crystal, space group, method, average volume per atom [Å³/atom]
K2CaCl4, I4/mmm, r2SCAN, 32.0